BaO17Si5Y4 in P2_1/m, La incorporated on the Ba sublattice
functional: r2SCAN with HSE06 band edges
transition level above valence band (+1/0): 5.73 eV
transition level below conduction band (+1/0): 0.92 eV

Rb4Mg3H10 (rubidium magnesium hydride) in Cmce, Co incorporated on the Mg sublattice, on the 4a site, fractional coordinates 0, 0, 0
functional: HSE06 hybrid DFT
remark: further charges may be stable
transition level above valence band (+3/+1): 0.69 eV
transition level below conduction band (+3/+1): 3.77 eV
transition level above valence band (+1/0): 3.12 eV
transition level below conduction band (+1/0): 1.35 eV
transition level above valence band (0/-1): 3.55 eV
transition level below conduction band (0/-1): 0.92 eV

silver fluorosulfate (AgSO3F) in P2_1, F self-interstitial
functional: DD-RSH-CAM
remark: further charges may be stable
transition level above valence band (0/-1): 2.89 eV
transition level below conduction band (0/-1): 4.48 eV

Sc2Se2Te in Immm, Br incorporated on the Se sublattice
functional: r2SCAN+rVV10 with HSE06 band edges
transition level above valence band (+1/0): 1.32 eV
transition level below conduction band (+1/0): 0.02 eV

MgHg2Te3 (magnesium mercury telluride) in Cmc2_1, Hg-site vacancy
functional: HSE06 hybrid DFT
transition level above valence band (+2/0): 0.34 eV
transition level below conduction band (+2/0): 0.78 eV
transition level above valence band (0/-2): 0.43 eV
transition level below conduction band (0/-2): 0.69 eV

AgCuAl2Te4 (silver copper aluminum telluride) in I-42m, F incorporated on the Te sublattice
functional: HSE06 hybrid DFT
transition level above valence band (+1/-1): 0.77 eV
transition level below conduction band (+1/-1): 0.72 eV

MgCd3O4 (magnesium cadmium oxide) in Pmmm, Al incorporated on the Mg sublattice
functional: HSE06 hybrid DFT
remark: further charges may be stable
transition level above valence band (+1/0): 1.29 eV
transition level below conduction band (+1/0): 0.00 eV

SrLuCuS3 (strontium lutetium copper sulfide) in Cmcm, Zr incorporated on the Lu sublattice
functional: HSE06 hybrid DFT
remark: further charges may be stable
transition level above valence band (+1/0): 1.76 eV
transition level below conduction band (+1/0): 0.51 eV

dolomite-type B2MgO6Sn, Mg-site vacancy
functional: DD-RSH-CAM
remark: further charges may be stable
transition level above valence band (-1/-2): 3.08 eV
transition level below conduction band (-1/-2): 4.77 eV

Sr2SnO4 in Cmce, La on Sr's site
functional: HSE06 hybrid DFT
transition level above valence band (+1/0): 4.59 eV
transition level below conduction band (+1/0): 0.02 eV

BO12S3Y in C2/c, H at an interstitial site
functional: DD-RSH-CAM
transition level above valence band (+1/-1): 6.61 eV
transition level below conduction band (+1/-1): 3.98 eV

thorium nitride iodide (ThNI) in P4/nmm, I antisite on the N site
functional: HSE06 hybrid DFT
transition level above valence band (+2/+1): 3.17 eV
transition level below conduction band (+2/+1): 0.55 eV

As4CdGa4Se in R3m, Ga antisite on the Cd site
functional: r2SCAN with HSE06 band edges
transition level above valence band (+1/0): 1.11 eV
transition level below conduction band (+1/0): 0.00 eV

K2Au2SnS4 (potassium gold tin sulfide) in P-1, Au antisite on the K site, Wyck. 2i, x/a = 0.21, y/b = 0.19, z/c = 0.58
functional: r2SCAN+rVV10 with HSE06 band edges
transition level above valence band (+1/0): 0.14 eV
transition level below conduction band (+1/0): 2.52 eV
transition level above valence band (0/-2): 1.87 eV
transition level below conduction band (0/-2): 0.79 eV

Cu2BeSnS4 in I-42m, Cu vacancy
functional: r2SCAN with HSE06 band edges
transition level above valence band (0/-1): 0.08 eV
transition level below conduction band (0/-1): 1.07 eV

diamond cubic Si in Fd-3m, Ge on Si's site next to N on Si's site
functional: HSE06 hybrid DFT
transition level above valence band (+1/0): 0.33 eV
transition level below conduction band (+1/0): 0.81 eV
transition level above valence band (0/-1): 0.88 eV
transition level below conduction band (0/-1): 0.26 eV